Computed values

| Formula | Symmetry | Theory | Computed Eg^dir (G0W0+SOC) [eV] | Smallest vertical gap minus band gap by single-shot GW including spin-orbit effects [eV] |
|---|---|---|---|---|
| HfZrO4 | P-4m2 | G0W0 from r2SCAN (with r2SCAN's spin-orbit coupling added) | 6.48 | 0.08 |
| BrCl3GeNa2 | #8 | G0W0 from r2SCAN (with r2SCAN's spin-orbit coupling added) | 4.06 | 0.00 |
| Ra2Sn | #225 | G0W0 from r2SCAN (with r2SCAN's spin-orbit coupling added) | 0.48 | 0.25 |
| Ca4O9Ta2 | #165 | G0W0 from r2SCAN (with r2SCAN's spin-orbit coupling added) | 6.99 | 0.00 |